Computed values

formula  symmetry  system  theory  result
orthorhombic CaAg2Ge  Cmc21  -  DFT (r2SCAN)  first-neighbor distance r(Ag–Ge) 2.66 Å; first-neighbor distance r(Ca–Ag) 3.04 Å
LiErO2  P21/c  holes  r²SCAN + SOC  Seebeck coefficient at 900 K and a carrier concentration of 1e+18 cm⁻³ 832 μV/K; Seebeck coefficient at 900 K and a carrier concentration of 1e+19 cm⁻³ 634 μV/K; Seebeck coefficient at 900 K and a carrier concentration of 1e+20 cm⁻³ 435 μV/K; Seebeck coefficient at 900 K and a carrier concentration of 1e+21 cm⁻³ 235 μV/K
Ba2LaTaO6  P21/c  (111) surface, ending in 2 O over 2 O and O  DFT (r2SCAN)  calculated surface electronic gap 3.96 eV
tetragonal potassium hexafluoronickelate(III)  I4/m  -  r²SCAN+U  hole effective mass along the c axis 1.6 m₀
orthorhombic Hf3Co  Imm2  -  DFT (r2SCAN)  Co-site μ_spin magnitude (incl. SOC) 0.81 μ_B; net spin moment with SOC 0.66 μB per formula unit
orthorhombic ordered SnSe1.5S0.5  Pmn21  -  r²SCAN+rVV10  5s orbital population per Sn atom (occupied states) 1.2; occupied Sn 5s band center relative to the valence band maximum -7.46 eV; 5p orbital population per Sn atom (occupied states) 2.1; 4p orbital population per Se atom (occupied states) 4.4; occupied Se 4p band center relative to the valence band maximum -1.93 eV; 3p orbital population per S atom (occupied states) 4.6
monoclinic V7W2Mo2  C2/m  (132) face  DFT (r2SCAN)  workfunction 4.01 eV
hexagonal Ba2Mg6Sn3  P-62m  (10-10) face, t_film = 22.7 Å  hybrid DFT (HSE06)  workfunction 3.01 eV
orthorhombic ordered ZnIn0.5Ga2.5  Immm  -  DFT (r2SCAN)  ħω_p (intraband, unscreened) 7.21 eV; lowest bare plasma energy over all polarisations 6.60 eV; lowest plasmon frequency 13.00 eV; plasmonic quality factor −ε1/ε2 at 633 nm 1.3; fraction of incident sunlight absorbed by an opaque specimen 16 %; daylight transmission at 10 nm thickness 8 %
trigonal ordered MoTe0.5SeS0.5  P3m1  (0001) face, Se-terminated, with Mo, Se and Te beneath and, on the other side, Se-terminated, with Mo, Se and S beneath  r²SCAN+rVV10  surface energy averaged over both terminations 0.20 J/m²; cleavage energy 24.6 meV Å⁻²; isotropic part of the mean tensile surface stress 0.1 N/m
rhombohedral Ta4W  R-3m  at the lattice parameters of V4W  DFT-PBEsol  wavenumber of the lowest-lying optical phonon at the Brillouin zone centre (negative if imaginary) 171.9 cm-1
monoclinic NiPtS4  P2/m  at T = 300 K  r²SCAN+rVV10  median mean free path of heat carriers 170 nm; median phonon group velocity (heat-carrying modes) 3.2 km/s; median relaxation time of heat-carrying phonons 46 ps